{"formula": "BaAu2GeSe3S", "sg": "P1", "xc": "r2SCAN+rVV10 shifted to the HSE06 gap", "calculated optical absorption onset relative to E_g [eV]": 1.05, "threshold energy for direct absorption of 10 per micrometer [eV]": 2.79, "direct optical absorption coefficient α at λ = 589 nm [per μm]": 0.57, "limiting efficiency of a 0.5-micrometre-thick solar cell based on the direct absorption spectrum [%]": 13.8}
{"formula": "KHS4", "sg": "P-1", "xc": "r2SCAN+rVV10 shifted to the HSE06 gap", "calculated optical absorption onset relative to E_g [eV]": 0.75, "threshold energy for direct absorption of 10 per micrometer [eV]": 3.03, "direct optical absorption coefficient α at λ = 589 nm [per μm]": 0.00, "limiting efficiency of a 0.5-micrometre-thick solar cell based on the direct absorption spectrum [%]": 8.3}